- triclinic BiBTeO5 (space group P-1): r²SCAN volume 15 Å³/atom